First-principles data

[r2SCAN+rVV10] EuO(OH) [Pmn2_1, #31]: volume of the conventional unit cell (Z = 2) = 91.92 Å³
[PET-OMat-S (machine-learned potential)] Zr2FePd3 [R-3m]: volume of the conventional unit cell (hexagonal axes) = 303.8 Å³, number of formula units Z = 3
[HSE06] La2AlInO6 [R-3, #148]: volume of the conventional unit cell (hexagonal axes) = 371.4 Å³, number of formula units Z = 3, volume per atom = 12.38 Å³
[PBEsol] Hf4N4SO [Cmmm, #65]: volume of the conventional unit cell = 367.5 Å³, number of formula units Z = 2
[PBE+D3(BJ)] ScB7P8 [Pmm2, #25]: volume of the conventional unit cell (16 atoms) = 248.2 Å³
[r2SCAN+rVV10] LiAlSe2 [P-4m2, #115]: volume of the conventional unit cell = 90.32 Å³, number of atoms in the cell = 4
[r2SCAN+rVV10] La3SiSb [Pnma, #62]: volume of the conventional unit cell (20 atoms) = 648.2 Å³
[PET-OMAD-S (machine-learned potential)] HgGeTe [Pmn2_1, #31]: volume of the conventional unit cell (6 atoms) = 168.1 Å³, volume per atom = 28.02 Å³